Computed values

1. BRu₂ (Pnnm): r2SCAN+SOC volume of the unit cell 70.19 Å³, number of atoms in the cell 6
2. alpha′-gallium sesquisulfide (Cc): r2SCAN+D3 unit-cell volume 428.2 Å³, number of atoms in the cell 20
3. VW₃ (P4/mmm): r²SCAN unit cell volume 60.89 Å³, number of formula units Z 1, volume per atom 15.22 Å³
4. Ge₅Si (P3̄m1): GFN1-xTB (tight binding) volume of the unit cell (Z = 2) 287.3 Å³
5. Lu3Ni2Au (P4/mmm): PBEsol unit cell volume 110.8 Å³, number of formula units Z 1, volume per atom 18.47 Å³
6. Ag3BO3 (R32): r²SCAN volume of the conventional unit cell (hexagonal axes) 280.6 Å³, number of formula units Z 3
7. FeO₆Se₂Sn (P2₁/c): r2SCAN+U+rVV10 unit cell volume (40 atoms) 524.0 Å³
8. CsVO₃ (caesium metavanadate) (Pbcm): r2SCAN+rVV10 unit cell volume 373.0 Å³, number of atoms in the cell 20, volume per atom 18.65 Å³
9. Cu₃InO₂ (Cmce): SevenNet-l3i5 (machine-learned potential) volume of the unit cell 374.5 Å³, number of atoms in the cell 24, volume per atom 15.61 Å³
10. CGe₂Si₃ (I4̄m2): LDA unit cell volume 200.6 Å³, number of formula units Z 2
11. Bi₂SbSr₃V (Cmce): PBE volume of the unit cell 2025 Å³, number of formula units Z 8
12. Cu₂Si (Fm3̄m): PET-OMat-S (machine-learned potential) volume of the conventional unit cell (Z = 4) 168.8 Å³
13. In2PAs (R-3m): PBEsol unit cell volume (hexagonal axes) 256.1 Å³, number of atoms in the cell 12
14. rocksalt calcium telluride (Fm3̄m): r2SCANh unit-cell volume (Z = 4) 259.8 Å³, volume per atom 32.48 Å³
15. CaO₂ (calcium peroxide) (Pna2₁): PBEsol volume of the conventional unit cell 146.5 Å³, number of formula units Z 4
16. Hg3Zn3Te4Se2 (Cm): Stillinger-Weber (force field) conventional cell volume 693.2 Å³, number of formula units Z 2, volume per atom 28.88 Å³
17. zircon-type titanium orthosilicate: PBEsol cell volume 232.6 Å³, number of atoms in the cell 24
18. S₂Sb₆Se₃Te₄ (Cm): PBE+D3(BJ) volume of the unit cell 837.1 Å³, number of atoms in the cell 30
19. NbAl2 (P6/mmm): mBEEF unit cell volume (3 atoms) 47.78 Å³
20. SbSiTe₃ (R3̄): HSE06 unit-cell volume (hexagonal axes, 30 atoms) 1046 Å³
21. Cu₈Sn (I4/mmm): r2SCAN+D3(BJ) unit-cell volume 221.2 Å³, number of atoms in the cell 18
22. C18H10F2N2O4 (P21/c): rVV10 unit-cell volume 700.5 Å³, number of formula units Z 2
23. GaN (gallium(III) nitride): PBEsol unit-cell volume 45.44 Å³, number of atoms in the cell 4, volume per atom 11.36 Å³
24. CrPdPtRh (P4mm): HSE06 unit cell volume 57.27 Å³, number of atoms in the cell 4, volume per atom 14.32 Å³